- RbAgUSe3 (Cmcm): r2SCAN+rVV10 mean atoms-in-molecules (AIM) basin volume for Rb 27.7 Å^3, mean atoms-in-molecules (AIM) basin volume for Ag 20.7 Å^3, mean atoms-in-molecules (AIM) basin volume for U 20.7 Å^3, mean atoms-in-molecules (AIM) basin volume for Se 33.8 Å^3
- Y2MgIr5B2 (P4/mbm): DFT-r2SCAN mean atoms-in-molecules (AIM) basin volume for Y 12.5 Å^3, mean atoms-in-molecules (AIM) basin volume for Mg 5.1 Å^3, mean atoms-in-molecules (AIM) basin volume for Ir 20.5 Å^3, mean atoms-in-molecules (AIM) basin volume for B 6.8 Å^3
- CoNiAs (P4/nmm): DFT-r2SCAN mean atoms-in-molecules (AIM) basin volume for Co 11.2 Å^3, mean atoms-in-molecules (AIM) basin volume for Ni 10.2 Å^3, mean atoms-in-molecules (AIM) basin volume for As 15.4 Å^3
- Sr2Rh2Ge (Fdd2): DFT-r2SCAN mean atoms-in-molecules (AIM) basin volume for Sr 19.9 Å^3, mean atoms-in-molecules (AIM) basin volume for Rh 26.9 Å^3, mean atoms-in-molecules (AIM) basin volume for Ge 22.7 Å^3
- ZrPdGa (Pnma): DFT-r2SCAN mean atoms-in-molecules (AIM) basin volume for Zr 14.6 Å^3, mean atoms-in-molecules (AIM) basin volume for Pd 21.8 Å^3, mean atoms-in-molecules (AIM) basin volume for Ga 16.4 Å^3
- SrPd4In2Ga (R-3m): DFT-r2SCAN mean atoms-in-molecules (AIM) basin volume for Sr 20.1 Å^3, mean atoms-in-molecules (AIM) basin volume for Pd 21.8 Å^3, mean atoms-in-molecules (AIM) basin volume for In 20.0 Å^3, mean atoms-in-molecules (AIM) basin volume for Ga 12.5 Å^3
- MgZrAu (P-62m): DFT-r2SCAN mean atoms-in-molecules (AIM) basin volume for Mg 6.0 Å^3, mean atoms-in-molecules (AIM) basin volume for Zr 16.8 Å^3, mean atoms-in-molecules (AIM) basin volume for Au 36.7 Å^3
- K4CaPu3O12 (Im-3m): r2SCAN+U mean atoms-in-molecules (AIM) basin volume for K 18.3 Å^3, mean atoms-in-molecules (AIM) basin volume for Ca 12.0 Å^3, mean atoms-in-molecules (AIM) basin volume for Pu 13.7 Å^3, mean atoms-in-molecules (AIM) basin volume for O 15.2 Å^3
- YPd6Ge4 (P-6m2): DFT-r2SCAN mean atoms-in-molecules (AIM) basin volume for Y 15.4 Å^3, mean atoms-in-molecules (AIM) basin volume for Pd 17.4 Å^3, mean atoms-in-molecules (AIM) basin volume for Ge 15.0 Å^3
- Ga7Al (Fm-3m): DFT-r2SCAN mean atoms-in-molecules (AIM) basin volume for Ga 17.9 Å^3, mean atoms-in-molecules (AIM) basin volume for Al 14.6 Å^3
- V10Si6N (P-31m): DFT-r2SCAN mean atoms-in-molecules (AIM) basin volume for V 10.0 Å^3, mean atoms-in-molecules (AIM) basin volume for Si 16.4 Å^3, mean atoms-in-molecules (AIM) basin volume for N 9.8 Å^3
- Ni3Cu (Pnma): DFT-r2SCAN mean atoms-in-molecules (AIM) basin volume for Ni 10.8 Å^3, mean atoms-in-molecules (AIM) basin volume for Cu 10.6 Å^3
- VCoNi (Cmcm): DFT-r2SCAN mean atoms-in-molecules (AIM) basin volume for V 9.4 Å^3, mean atoms-in-molecules (AIM) basin volume for Co 12.7 Å^3, mean atoms-in-molecules (AIM) basin volume for Ni 11.9 Å^3
- SrPd4Ge12 (Im-3): DFT-r2SCAN mean atoms-in-molecules (AIM) basin volume for Sr 18.8 Å^3, mean atoms-in-molecules (AIM) basin volume for Pd 19.6 Å^3, mean atoms-in-molecules (AIM) basin volume for Ge 19.2 Å^3
- Cs3MnI5 (I4/mcm): r2SCAN+U+rVV10 mean atoms-in-molecules (AIM) basin volume for Cs 40.3 Å^3, mean atoms-in-molecules (AIM) basin volume for Mn 16.1 Å^3, mean atoms-in-molecules (AIM) basin volume for I 56.0 Å^3
- KAmPo2 (R-3m): r2SCAN+rVV10 mean atoms-in-molecules (AIM) basin volume for K 23.0 Å^3, mean atoms-in-molecules (AIM) basin volume for Am 24.5 Å^3, mean atoms-in-molecules (AIM) basin volume for Po 54.4 Å^3
- Sc12Co6Te (Im-3): DFT-r2SCAN mean atoms-in-molecules (AIM) basin volume for Sc 14.0 Å^3, mean atoms-in-molecules (AIM) basin volume for Co 24.2 Å^3, mean atoms-in-molecules (AIM) basin volume for Te 40.1 Å^3
- AgCuPtO4 (Imma): r2SCAN+U mean atoms-in-molecules (AIM) basin volume for Ag 17.9 Å^3, mean atoms-in-molecules (AIM) basin volume for Cu 10.0 Å^3, mean atoms-in-molecules (AIM) basin volume for Pt 12.5 Å^3, mean atoms-in-molecules (AIM) basin volume for O 11.2 Å^3
- LiCa2MnH6 (Fm-3m): DFT-r2SCAN mean atoms-in-molecules (AIM) basin volume for Li 3.1 Å^3, mean atoms-in-molecules (AIM) basin volume for Ca 12.7 Å^3, mean atoms-in-molecules (AIM) basin volume for Mn 12.2 Å^3, mean atoms-in-molecules (AIM) basin volume for H 8.2 Å^3
- YPt2Cu3 (P6/mmm): DFT-r2SCAN mean atoms-in-molecules (AIM) basin volume for Y 14.9 Å^3, mean atoms-in-molecules (AIM) basin volume for Pt 19.9 Å^3, mean atoms-in-molecules (AIM) basin volume for Cu 13.6 Å^3
- EuAt2·2H2O (C2/c): DFT-r2SCAN mean atoms-in-molecules (AIM) basin volume for Eu 21.8 Å^3, mean atoms-in-molecules (AIM) basin volume for O 16.4 Å^3, mean atoms-in-molecules (AIM) basin volume for H 2.5 Å^3, mean atoms-in-molecules (AIM) basin volume for At 49.9 Å^3
- C12H18AgN5O3S (Pmn21): r2SCAN+rVV10 mean atoms-in-molecules (AIM) basin volume for Ag 22.1 Å^3, mean atoms-in-molecules (AIM) basin volume for C 9.1 Å^3, mean atoms-in-molecules (AIM) basin volume for O 16.2 Å^3, mean atoms-in-molecules (AIM) basin volume for N 10.9 Å^3, mean atoms-in-molecules (AIM) basin volume for H 5.5 Å^3, mean atoms-in-molecules (AIM) basin volume for S 5.2 Å^3
- Ag5Zn2Sn (I4/mmm): DFT-r2SCAN mean atoms-in-molecules (AIM) basin volume for Ag 18.1 Å^3, mean atoms-in-molecules (AIM) basin volume for Zn 14.7 Å^3, mean atoms-in-molecules (AIM) basin volume for Sn 19.2 Å^3
- MnCoIr6 (P4/mmm): DFT-r2SCAN mean atoms-in-molecules (AIM) basin volume for Mn 8.9 Å^3, mean atoms-in-molecules (AIM) basin volume for Co 9.2 Å^3, mean atoms-in-molecules (AIM) basin volume for Ir 15.3 Å^3
- MgZn2MoN4 (I-42m): DFT-r2SCAN mean atoms-in-molecules (AIM) basin volume for Mg 5.3 Å^3, mean atoms-in-molecules (AIM) basin volume for Zn 10.9 Å^3, mean atoms-in-molecules (AIM) basin volume for Mo 11.3 Å^3, mean atoms-in-molecules (AIM) basin volume for N 15.0 Å^3
- Ba6Rh2PdAg (R3): DFT-r2SCAN mean atoms-in-molecules (AIM) basin volume for Ba 35.6 Å^3, mean atoms-in-molecules (AIM) basin volume for Rh 43.2 Å^3, mean atoms-in-molecules (AIM) basin volume for Pd 44.8 Å^3, mean atoms-in-molecules (AIM) basin volume for Ag 49.7 Å^3
- Sc4TiTa3N8 (R-3m): DFT-r2SCAN mean atoms-in-molecules (AIM) basin volume for Sc 8.6 Å^3, mean atoms-in-molecules (AIM) basin volume for Ti 8.2 Å^3, mean atoms-in-molecules (AIM) basin volume for Ta 10.9 Å^3, mean atoms-in-molecules (AIM) basin volume for N 12.0 Å^3
- Pd4GaAs (Pnma): DFT-r2SCAN mean atoms-in-molecules (AIM) basin volume for Pd 16.2 Å^3, mean atoms-in-molecules (AIM) basin volume for Ga 12.1 Å^3, mean atoms-in-molecules (AIM) basin volume for As 14.1 Å^3
- Ca3MgP (P2_1/m): r2SCAN+rVV10 mean atoms-in-molecules (AIM) basin volume for Ca 17.8 Å^3, mean atoms-in-molecules (AIM) basin volume for Mg 54.5 Å^3, mean atoms-in-molecules (AIM) basin volume for P 42.7 Å^3
- C16H18Br2N2NiO2S4 (P-1): r2SCAN+rVV10 mean atoms-in-molecules (AIM) basin volume for Br 38.7 Å^3
- C4H6O3 (P2_1/c): r2SCAN+rVV10 mean atoms-in-molecules (AIM) basin volume for C 6.6 Å^3, mean atoms-in-molecules (AIM) basin volume for H 5.7 Å^3, mean atoms-in-molecules (AIM) basin volume for O 14.4 Å^3
- Ac2TiN3H (Immm): DFT-r2SCAN mean atoms-in-molecules (AIM) basin volume for Ac 21.8 Å^3, mean atoms-in-molecules (AIM) basin volume for Ti 8.0 Å^3, mean atoms-in-molecules (AIM) basin volume for N 15.3 Å^3, mean atoms-in-molecules (AIM) basin volume for H 7.1 Å^3